DFT results

Q: What does r2SCAN+U give for Fr2KPuBr6 (Fm-3m)?
A: The ΔE_hull is 0.0 meV atom⁻¹ and the ρ is 4.69 g/cm3.

Task: estimate the r2SCAN+rVV10 result for C23H13NO2 (P21/m).
Answer: ΔE_hull 226 meV atom⁻¹, cohesive energy 5.62 eV per atom and ρ 1.47 g/cm3

Q: What does r2SCAN+U give for TiSb3(PO4)6 (R3)?
A: The ΔE_hull is 20 meV atom⁻¹, the ρ is 3.56 g/cm3 and the formation energy with SOC is -2.266 eV per atom.

Q: What does r2SCAN+rVV10 give for K3NpS4 (P2/c)?
A: The ΔE_hull is 44 meV atom⁻¹, the cohesive energy is 4.06 eV per atom, the ρ is 3.58 g/cm3 and the formation energy with SOC is -1.572 eV per atom.

Task: estimate the r2SCAN+U result for RbCrV2O7 (P2/c).
Answer: ΔE_hull 4 meV atom⁻¹ and ρ 4.23 g/cm3

Q: What does r2SCAN+U give for ZnNiAl4O8 (R3m)?
A: The ΔE_hull is 31 meV atom⁻¹ and the ρ is 4.52 g/cm3.

Task: estimate the r2SCAN result for PbHfSi2O7 (C2).
Answer: ΔE_hull 45 meV atom⁻¹, cohesive energy 6.41 eV per atom, ρ 6.47 g/cm3 and formation energy with SOC -2.882 eV per atom

Q: What does r2SCAN give for CeAuIn (P-62m) (remark: One compound that might be among its lowest competing phases, Ce2Au3In5 (space group Pnma, with 80 atoms in its primitive cell), went uncalculated, so the energy above the hull may be too low)?
A: The ΔE_hull is 0.0 meV atom⁻¹.

Task: estimate the r2SCAN+U result for Bi2NpMoO8 (C2/m).
Answer: ΔE_hull 225 meV atom⁻¹ and ρ 8.16 g/cm3

Task: estimate the r2SCAN result for aluminum vanadate (AlVO4) (Pnc2).
Answer: ΔE_hull 60 meV atom⁻¹, cohesive energy 6.07 eV per atom and ρ 4.27 g/cm3

Q: What does r2SCAN+U give for AgPb2PuO6 (R3)?
A: The ΔE_hull is 163 meV atom⁻¹ and the ρ is 9.31 g/cm3.

Task: estimate the r2SCAN+U result for Cu2OF2 (Ibam).
Answer: ΔE_hull 212 meV atom⁻¹ and ρ 5.38 g/cm3

Task: estimate the r2SCAN+U result for Ag4CuF6 (P4/mnc).
Answer: ΔE_hull 50 meV atom⁻¹ and ρ 6.72 g/cm3

Task: estimate the r2SCAN+U result for NaMn2Al5O12 (Pbam).
Answer: ΔE_hull 0.0 meV atom⁻¹ and ρ 3.89 g/cm3

Task: estimate the r2SCAN+rVV10 result for Fr4HfTe4 (I-42m).
Answer: ΔE_hull 0.0 meV atom⁻¹, ρ 5.61 g/cm3 and formation energy with SOC -1.197 eV per atom

Q: What does r2SCAN give for BaInNpO6 (P-31c)?
A: The ΔE_hull is 156 meV atom⁻¹, the cohesive energy is 5.42 eV per atom, the ρ is 6.29 g/cm3 and the formation energy with SOC is -2.596 eV per atom.

Task: estimate the r2SCAN+rVV10 result for FeS6F2 (P-1).
Answer: ΔE_hull 212 meV atom⁻¹, cohesive energy 3.43 eV per atom and ρ 2.86 g/cm3

Q: What does r2SCAN+U give for K4LiNp3O12 (I4/mmm)?
A: The ΔE_hull is 10 meV atom⁻¹ and the ρ is 5.76 g/cm3.

Q: What does r2SCAN+U+rVV10 give for K2LiVBr6 (C2/m)?
A: The ΔE_hull is 0.0 meV atom⁻¹ and the ρ is 3.59 g/cm3.

Task: estimate the r2SCAN+U result for CsFeMo2O8 (P-3m1).
Answer: ΔE_hull 0.0 meV atom⁻¹ and ρ 3.71 g/cm3

Q: What does r2SCAN+rVV10 give for CdC5ONH5Cl2 (C2/c)?
A: The ΔE_hull is 171 meV atom⁻¹, the cohesive energy is 4.59 eV per atom and the ρ is 2.47 g/cm3.

Task: estimate the r2SCAN+rVV10 result for C9H11Cu2N15 (P-1).
Answer: ΔE_hull 306 meV atom⁻¹, cohesive energy 4.61 eV per atom and ρ 1.98 g/cm3

Task: estimate the r2SCAN+U result for Ca6MnO8 (Fm-3m).
Answer: ΔE_hull 19 meV atom⁻¹ and ρ 3.41 g/cm3

Task: estimate the r2SCAN result for Ga2SeS2 (Cc).
Answer: ΔE_hull 13 meV atom⁻¹, cohesive energy 3.59 eV per atom and ρ 4.08 g/cm3